DFT results

TaW2Ti (space group C2/m) by DFT (r2SCAN) → volume of the conventional unit cell (Z = 2) 131.3 Å³
w-boron arsenide by WC → volume of the conventional unit cell 54.41 Å³, number of formula units Z 2
intermetallic GaSn2 (space group Fm-3m) by DFT (LDA) → volume of the conventional unit cell 306.1 Å³, number of formula units Z 4
intermetallic NiCo6Ag (space group P4/mmm) by EAM (force field) → volume of the conventional unit cell (8 atoms) 95.92 Å³
intermetallic PuIn3 (space group Pm-3m) by DFT (PBEsol) (remark: not the ground state) → volume of the conventional unit cell 95.54 Å³, number of formula units Z 1
A15 niobium-germanium (space group Pm-3n) by MACE-MPA-0 (machine-learned potential) → volume of the conventional unit cell 136.6 Å³, number of atoms in the cell 8
ScIn3O6 (space group R3) by WC → volume of the conventional unit cell (hexagonal axes) 380.0 Å³, number of formula units Z 3
Au2SiSe3 (space group Cmc21) by DFT (r2SCAN) → volume of the conventional unit cell (24 atoms) 643.7 Å³, volume per atom 26.82 Å³
intermetallic Ca3Ga2 (space group P4/mbm) by DFT (r2SCAN) → volume of the conventional unit cell (Z = 2) 280.6 Å³
intermetallic ThCd2 (space group P6/mmm) by DFT (PBEsol) → volume of the conventional unit cell (Z = 1) 73.50 Å³
VMoS4 (vanadium molybdenum sulfide) (space group P-1) by vdW-DF → volume of the conventional unit cell 116.8 Å³, number of atoms in the cell 6
Zn4SSeTe2 (space group Pm) by AM05 → volume of the conventional unit cell (8 atoms) 200.4 Å³, volume per atom 25.05 Å³
Pb2SeTe (space group C2/m) by GAM → volume of the conventional unit cell (16 atoms) 568.4 Å³
AgGaO2 (silver gallium oxide) (space group P3m1) by DFT (PBEsol) → volume of the conventional unit cell (4 atoms) 52.70 Å³, volume per atom 13.17 Å³
PtCoNi2Si2 (platinum cobalt nickel silicide) (space group P4mm) by DFT (PBEsol) → volume of the conventional unit cell (6 atoms) 70.70 Å³, volume per atom 11.78 Å³
L12 LiAl3 by SCAN → volume of the conventional unit cell (Z = 1) 63.64 Å³